DFT results

CaNi(AsO4)(OH) [P212121] by r²SCAN+U → net magnetization 0.0 Bohr magnetons per atom
Fe₃MnTi₂ [#166] by r2SCAN → D_calc 6.55 g/cm3, cohesion energy 4.63 eV per atom, total DOS at the Fermi energy 0.41 per eV per atom
C₁₁H₂₁AuCl₄N₂ [#36] by r²SCAN+rVV10 → n-type DOS effective mass 4.0 m_0, N_C (300 K) 2e+20 per cm³, energy distance from the lowest conduction band to the next 0.25 eV, hole effective mass 2.1 m_0, density of states effective mass of holes 4.4 m_0, valence-band effective DOS at 300 K 2.3e+20 per cm³
Mn3ZrS5 [Pmmm] by r²SCAN+rVV10 → V/N 20 Å3/atom
ordered AgIn₀.₅Ga₀.₅Se₂ [#82] by HSE06 + spin-orbit coupling → electrical conductivity per relaxation time σ/τ of the undoped material at 600 K 4.8e-05 ×10¹⁸ per Ω m s, electrical conductivity per relaxation time σ/τ of the undoped material at 900 K 0.0041 ×10¹⁸ per Ω m s
amorphous Zr67Pt33 by r2SCAN (remark: a learned potential made the glass) → material density 10.108 g/cm3, mean coordination number 12.22, average bond length 3.083 Å, formation energy -0.696 eV per atom
Ga₄AgPd₃Ba₂ [#115] by r2SCAN → unscreened plasma frequency 4.19 eV, rms Fermi velocity ⟨v_F²⟩^(1/2) 5.14 ×10⁵ m/s, figure of merit ρ_0λ 15.4 ×10⁻¹⁶ Ω m², minimum plasma energy ħω_p 3.07 eV, Drude plasma energy (maximum over directions) 4.66 eV, ρ_0λ along the best axis 12.2 ×10⁻¹⁶ Ω m²
HgTl₂SiSe₄ [#121], positive charge carriers (holes) by r²SCAN + spin-orbit coupling (remark: The undoped crystal's own electrons and holes change the coefficient by 10 μV/K or more up to 10¹⁸ per cm³ at 900 K, and the second set's often at heavier doping and lower temperature too. Those values hang on the gap, and on giving electrons and holes the same relaxation time. r2SCAN usually makes a gap too narrow. HSE06 gives these bands a gap of 1.10 eV) → S (300 K, doping 1e+18 cm⁻³) 503 μV/K, S (300 K, doping 1e+19 cm⁻³) 306 μV/K, S (300 K, doping 1e+20 cm⁻³) 122 μV/K, S (300 K, doping 1e+21 cm⁻³) 33 μV/K